DFT results

formula, theory, result
monoclinic As2S3(010) on top of trigonal CaMg2As2(0001), r²SCAN+rVV10, ideal work of separation 0.539 J m⁻²; shortest interatomic distance across the interface 2.50 Å; interface dipole potential step ΔV 0.796 eV
rhombohedral Ni3Se2(10-11) on top of hexagonal Co(0001), r²SCAN+rVV10, ideal work of separation 2.32 J m⁻²; shortest interatomic distance across the interface 2.34 Å; Φ(film) − Φ(substrate) -0.449 eV